DFT results

r2SCAN+U predicts that a calcite-type cobalt carbonate(10-10) slab (terminated by O over CoCO) has a moment within spheres of topmost atoms (Co) of 2.52 μB.
r2SCAN+U predicts that a (010)-oriented surface of Na<sub>2</sub>VO(P<sub>2</sub>O<sub>7</sub>) in P2<sub>1</sub>/c (terminated by O over Na) has a moment within spheres of topmost atoms (V) of 0.74 μB.
r2SCAN+U gives an AgCoF<sub>3</sub>(11-20) slab in R-3c (terminated by 2 F over F) a moment within spheres of topmost atoms (Co) of 2.56 μB.
DFT-r2SCAN predicts that a L12 MnPt<sub>3</sub>(110) slab (terminated by a half-occupied layer of MnPt over 2 Pt) has a moment within spheres of topmost atoms (Mn) of 4.30 μB.
DFT-r2SCAN gives the (100) surface of BiMnSnO6 in P42nm (ending in O over 2 O, BiMnSn, 2 O, O, O, 2 O, BiMnSn and 2 O) a moment within spheres of topmost atoms (Mn) of 1.80 μB.
r2SCAN+U predicts that a Ba<sub>2</sub>MnO<sub>3</sub>(10-1) slab in C2/c (terminated by BaMn over BaO<sub>2</sub>) has a moment within spheres of topmost atoms (Mn) of 3.74 μB.
r2SCAN+U predicts that a 4H-strontium manganite(10-12) slab in P6<sub>3</sub>/mmc (terminated by a half-occupied layer of O over Mn) has a moment within spheres of topmost atoms (Mn) of 2.30 μB.
DFT-r2SCAN predicts that a Mn<sub>3</sub>Sn<sub>2</sub>Ge(10-11) slab in P6/mmm (terminated by a half-occupied layer of Mn over Sn) has a moment within spheres of topmost atoms (Mn) of 3.91 μB.
r2SCAN+U gives a ReO3-type iron(III) fluoride(110) slab in Pm-3m (terminated by a half-occupied layer of FeF over 2 F) a moment within spheres of topmost atoms (Fe) of 3.82 μB.
DFT-r2SCAN gives a Sr<sub>5</sub>InGe<sub>2</sub>(001) slab in I4/mcm (terminated by a half-occupied layer of In over 2 Sr) a moment within spheres of topmost atoms (In) of 0.66 μB.
DFT-r2SCAN predicts that the (10-10) surface of MnNiP in P-62m (ending in Mn over P) has a moment within spheres of topmost atoms (Mn) of 3.81 μB.
DFT-r2SCAN gives a CaCuO<sub>2</sub>(001) slab in P4/mmm (terminated by a half-occupied layer of CuO<sub>2</sub> over Ca) a moment within spheres of topmost atoms (Cu) of 0.43 μB.